## Sc6Ge2Te3Se (space group C2/m, #12)
r2SCAN results
shear modulus G: 48.0 GPa
E-modulus: 118 GPa
Poisson ratio: 0.23
ρ_calc: 5.24 g/cm^3
K: 73.9 GPa
universal anisotropy index A^U: 0.45

## Ca2Fe22O33 (space group P1)
r2SCAN+U results
shear modulus G: 68.3 GPa
E-modulus: 181 GPa
Poisson ratio: 0.32
ρ_calc: 4.82 g/cm^3
K: 169 GPa
universal anisotropy index A^U: 0.10

## Zr6N5 (space group P4/mmm, #123)
r2SCAN results
shear modulus G: 106 GPa
E-modulus: 276 GPa

## ZrPdP (space group Pnma)
r2SCAN results
shear modulus G: 73.1 GPa
E-modulus: 193 GPa
Poisson ratio: 0.32
ρ_calc: 7.95 g/cm^3
K: 175 GPa
universal anisotropy index A^U: 0.21

## CaBi2O5 (space group Pbca, #61)
r2SCAN results
shear modulus G: 40.2 GPa
E-modulus: 104 GPa
Poisson ratio: 0.29
ρ_calc: 7.27 g/cm^3
K: 80.4 GPa
universal anisotropy index A^U: 0.37

## Mn2SnSe4 (space group Pnma, #62)
r2SCAN+rVV10 results
shear modulus G: 22.5 GPa
E-modulus: 58.9 GPa
Poisson ratio: 0.31
ρ_calc: 5.31 g/cm^3
K: 51.0 GPa
universal anisotropy index A^U: 0.40

## Mn2Al5 (space group P63/mmc)
r2SCAN results
shear modulus G: 74.3 GPa
E-modulus: 180 GPa
Poisson ratio: 0.21
ρ_calc: 3.97 g/cm^3
K: 103 GPa
universal anisotropy index A^U: 0.07

## Nb2Te2Se (space group P21/m, #11)
r2SCAN results
shear modulus G: 17 GPa
E-modulus: 42 GPa